Computed values

| Crystal | Symmetry | Functional | Result |
|---|---|---|---|
| Zr₃HfC₄ | No. 221 | DFT-r2SCAN | unit cell volume 103.4 Å³; number of formula units Z 1 |
| Ru2Ir4P3 | I-4m2 | DFT-r2SCAN | unit cell volume (Z = 2) 254.3 Å³; volume per atom 14.13 Å³ |
| PdTa₅ | No. 65 | HSE03 | unit cell volume 209.3 Å³; number of formula units Z 2 |
| GaLaGeI | No. 164 | r2SCAN+D4 | conventional cell volume (Z = 2) 238.3 Å³; volume per atom 29.79 Å³ |
| MnCdS₂ | No. 156 | DFT-r2SCAN | volume of the unit cell (Z = 1) 93.88 Å³ |
| L12 Co₃Nb | No. 221 | SevenNet-0 (machine-learned potential) | cell volume V 48.61 Å³; number of formula units Z 1; volume per atom 12.15 Å³ |
| Sn₂WZrS₈ | No. 12 | DFT-PBEsol | volume of the conventional unit cell (Z = 2) 545.5 Å³ |
| Sn₂BaP₂ | No. 166 | DFT-HSE06 | volume of the conventional unit cell (hexagonal axes, 15 atoms) 418.9 Å³; volume per atom 27.93 Å³ |
| NiAs-type TiSb | P63/mmc | DFT-r2SCAN | unit-cell volume 88.20 Å³; number of formula units Z 2 |
| MgB₄ | No. 62 | DFT (LDA) | unit cell volume 172.0 Å³; number of atoms in the cell 20 |
| Bi₃PbIn₄ | No. 99 | r2SCAN+rVV10 | unit cell volume 240.3 Å³; number of atoms in the cell 8 |
| Al3N2P | P3m1 | SevenNet-l3i5 (machine-learned potential) | unit cell volume 80.04 Å³; number of atoms in the cell 6 |
| BaRh2As | R-3m | optB88-vdW | conventional cell volume (hexagonal axes) 269.4 Å³; number of formula units Z 3 |
| NaTl-type LiCd | Fd-3m | DFT-PBEsol | volume of the conventional unit cell (16 atoms) 289.0 Å³; volume per atom 18.06 Å³ |
| MoZrCaO₆ | No. 149 | MACE-MPA-0 (machine-learned potential) | volume of the conventional unit cell 126.9 Å³; number of formula units Z 1 |
| SnCsBrCl₂ | No. 127 | r2SCAN+rVV10 | unit cell volume (Z = 2) 344.8 Å³; volume per atom 34.48 Å³ |
| V₃Ni₂CuCa₂O₁₂ | No. 45 | r2SCAN+U | cell volume (160 atoms) 1885 Å³ |
| LiRuN | P63mc | SevenNet-0 (machine-learned potential) | unit cell volume (6 atoms) 76.48 Å³ |
| Au₃CuAg₁₀ | No. 6 | EAM (force field) | unit cell volume 233.7 Å³; number of formula units Z 1 |
| Ga₃In₉Se₆Te₅S | No. 157 | PBE+D3(BJ) | volume of the unit cell (24 atoms) 734.7 Å³ |
| Na2FeO3 | C2/c | r2SCAN+U | unit cell volume 310.1 Å³; number of formula units Z 4 |
| Sr₁₀N₄SeS₃ | No. 1 | r2SCAN+D3(BJ) | unit cell volume (18 atoms) 451.3 Å³ |
| SbInO₃ | No. 33 | r2SCAN+D3(BJ)-ATM | cell volume (20 atoms) 273.8 Å³ |
| Cu₅Ag₃ | No. 10 | DFT-PBEsol | unit cell volume 107.9 Å³; number of atoms in the cell 8 |
| Ni5Ge3 | Cmmm | DFT-r2SCAN | unit cell volume 187.8 Å³; number of formula units Z 2 |
| CuCl₂ | No. 225 | DFT (LDA) | conventional cell volume (Z = 4) 214.1 Å³; volume per atom 17.84 Å³ |
| Fe₆ZrGe₆ | No. 191 | DFT-PBEsol | conventional cell volume 169.3 Å³; number of formula units Z 1 |
| ZnSiP₂ | No. 160 | DFT-PBEsol | unit-cell volume (hexagonal axes, 12 atoms) 226.9 Å³ |
| NiMnCo₆Fe₈ | No. 69 | MEAM (force field) | conventional cell volume (Z = 4) 747.2 Å³ |
| Zn₄CdMg₃Te₈ | No. 156 | DFT-r2SCAN | conventional cell volume 500.9 Å³; number of formula units Z 1 |
| IrLaCsO₆ | No. 149 | DFT-r2SCAN | unit-cell volume (9 atoms) 187.7 Å³ |
| In4PAs3 | Pmn21 | DFT-PBEsol | volume of the unit cell 439.6 Å³; number of formula units Z 2 |